Calculated properties

At the DFT (r2SCAN) level, Al12GaMg16 (space group I-43m) shows an energy above hull of 31 meV/atom, a cohesive energy of 2.53 eV/atom, a states at Fermi level of 0.33 per eV per atom, an unenhanced Sommerfeld coefficient of 22.6 mJ/(mol K²) and a density of 2.27 g/cm³. According to DFT (r2SCAN), La2CuZn4Ge3 (space group P-4m2) has an energy above hull of 40 meV/atom, a cohesive energy of 3.45 eV/atom, a states at Fermi level of 0.17 per eV per atom, an unenhanced Sommerfeld coefficient of 4.1 mJ/(mol K²) and a density of 7.15 g/cm³. At the DFT (r2SCAN) level, La2Mg3Sn4 (space group Cmce) shows an energy above hull of 33 meV/atom, a cohesive energy of 3.46 eV/atom, a states at Fermi level of 0.41 per eV per atom, an unenhanced Sommerfeld coefficient of 8.82 mJ/(mol K²), a density of 5.72 g/cm³ and a formation energy with spin-orbit coupling of -0.576 eV/atom. According to DFT (r2SCAN), Ca2Ni3PdSn4 (space group P-4m2) has an energy above hull of 46 meV/atom, a cohesive energy of 3.99 eV/atom, a states at Fermi level of 0.50 per eV per atom, an unenhanced Sommerfeld coefficient of 11.8 mJ/(mol K²), a density of 6.86 g/cm³ and a formation energy with spin-orbit coupling of -0.464 eV/atom. At the DFT (r2SCAN) level, Sn3Sc4La2O2 (space group I4/mmm) shows an energy above hull of 56 meV/atom, a cohesive energy of 5.29 eV/atom, a states at Fermi level of 0.33 per eV per atom, an unenhanced Sommerfeld coefficient of 8.6 mJ/(mol K²), a density of 5.66 g/cm³ and a formation energy with spin-orbit coupling of -1.707 eV/atom. At the DFT (r2SCAN) level, Zn2SrBaGe2 (space group P-3m1) shows an energy above hull of 0.0 meV/atom, a cohesive energy of 3.04 eV/atom, a states at Fermi level of 0.18 per eV per atom, an unenhanced Sommerfeld coefficient of 2.52 mJ/(mol K²) and a density of 5.34 g/cm³. At the DFT (r2SCAN) level, Nb2IrPd (space group P4/mmm) shows an energy above hull of 38 meV/atom, a cohesive energy of 6.49 eV/atom, a states at Fermi level of 0.78 per eV per atom, an unenhanced Sommerfeld coefficient of 7.36 mJ/(mol K²), a density of 12.57 g/cm³ and a formation energy with spin-orbit coupling of -0.466 eV/atom. At the DFT (r2SCAN) level, Co5PdPt6 (space group Cmmm) shows an energy above hull of 8 meV/atom, a cohesive energy of 5.28 eV/atom, a states at Fermi level of 0.54 per eV per atom, an unenhanced Sommerfeld coefficient of 15.4 mJ/(mol K²), a density of 15.8 g/cm³ and a formation energy with spin-orbit coupling of -0.115 eV/atom. According to DFT (r2SCAN), Ga2InCu2 (space group P63/mmc) has an energy above hull of 62 meV/atom, a cohesive energy of 3.21 eV/atom, a states at Fermi level of 0.36 per eV per atom, an unenhanced Sommerfeld coefficient of 4.25 mJ/(mol K²) and a density of 7.45 g/cm³. According to r²SCAN+rVV10, Sc4CaTe6 (space group Cmcm) has an energy above hull of 63 meV/atom, a cohesive energy of 4.57 eV/atom, a states at Fermi level of 0.46 per eV per atom, an unenhanced Sommerfeld coefficient of 11.9 mJ/(mol K²), a density of 5.35 g/cm³ and a formation energy with spin-orbit coupling of -1.463 eV/atom. At the DFT (r2SCAN) level, Ru2MoGe (space group P4/mmm) shows an energy above hull of 69 meV/atom, a cohesive energy of 5.62 eV/atom, a states at Fermi level of 0.62 per eV per atom, an unenhanced Sommerfeld coefficient of 5.84 mJ/(mol K²) and a density of 10.99 g/cm³. According to DFT (r2SCAN), GaAgSr (space group P63/mmc) has an energy above hull of 85 meV/atom, a cohesive energy of 2.86 eV/atom, a states at Fermi level of 0.67 per eV per atom, an unenhanced Sommerfeld coefficient of 4.74 mJ/(mol K²) and a density of 5.67 g/cm³. According to DFT (r2SCAN), Au3Sr2Ba2 (space group I213) has an energy above hull of 24 meV/atom, a cohesive energy of 3.26 eV/atom, a states at Fermi level of 0.65 per eV per atom, an unenhanced Sommerfeld coefficient of 10.78 mJ/(mol K²), a density of 7.21 g/cm³ and a formation energy with spin-orbit coupling of -0.698 eV/atom. According to DFT (r2SCAN), Cr4P3 (space group C2/m) has an energy above hull of 0.0 meV/atom, a cohesive energy of 3.94 eV/atom, a states at Fermi level of 0.44 per eV per atom, an unenhanced Sommerfeld coefficient of 7.28 mJ/(mol K²) and a density of 5.17 g/cm³. According to DFT (r2SCAN), Tb2Mn3Cu9P7 (space group P-6) has an energy above hull of 0.0 meV/atom, a states at Fermi level of 0.08 per eV per atom, an unenhanced Sommerfeld coefficient of 4.0 mJ/(mol K²), a density of 7.10 g/cm³ and a net moment without 4f moments of 4.83 μB per formula unit. At the DFT (r2SCAN) level, RuPtP (space group F-43m) shows an energy above hull of 30 meV/atom, a cohesive energy of 5.66 eV/atom, a states at Fermi level of 0.32 per eV per atom, an unenhanced Sommerfeld coefficient of 2.25 mJ/(mol K²), a density of 12.57 g/cm³ and a formation energy with spin-orbit coupling of -0.524 eV/atom.